Calculated properties

We ran r2SCAN+rVV10, from the Fermi surface on Sm11Ni4In9 in Cmmm, No. 65 and found that its mean plasma energy ħω_p is 2.35 eV.

When a (201)-oriented CuMgO2 surface in Cmme, No. 67 (top layer O, then Cu2Mg2O2, from the bulk band edges) is calculated with r²SCAN, the surface EA is 3.70 eV.

When H in an interstitial position in BaMo4O8(PO4)2 in I-42m, No. 121 is calculated with r2SCAN with HSE06 band edges, the E(+1/0) - E_VBM is 2.06 eV, the E_CBM - E(+1/0) is 1.15 eV, the E(0/−1) - E_VBM is 2.89 eV and the E_CBM - E(0/−1) is 0.33 eV.

When a (310)-oriented GdYV2O8 surface in I-4m2, No. 119 is calculated with r2SCAN+U, the surface energy σ is 0.79 J m⁻².

When BiBr3 in P21/c, No. 14 (uniaxial [010] strain of +0.5%) is calculated with rev-vdW-DF2, the largest Bi–ligand distance in the first coordination shell is 2.898 Å and the ⟨ε_⊥⟩ is -0.138 %.

When C10H18N8O14U in P-1 is calculated with r2SCAN+rVV10, the C45 is 0.4 GPa, the C46 is 0.4 GPa and the C56 is 2.6 GPa.

When monolayer SnS supported on Mo (110) is calculated with r2SCAN+rVV10 (remark: the sheet didn't stay whole), the unrelaxed work of separation W_sep is 4.40 J m⁻², the contact work function is 4.75 eV and the sheet-induced vacuum level shift is -0.392 eV.

When Ag4TeSe in C2/c is calculated with HSE, the computed energy band gap is 0.00 eV.